First-principles data

r2SCAN run on Pt₃Pd₂Nb (P2₁/m) finished: EFG Vzz (Nb) = 3.60 ×10²¹ V/m², asymmetry parameter η of the Nb EFG tensor = 0.09, Nb quadrupolar coupling constant CQ (absolute value) = 27.8 MHz, highest nuclear quadrupole resonance frequency of niobium = 4.63 MHz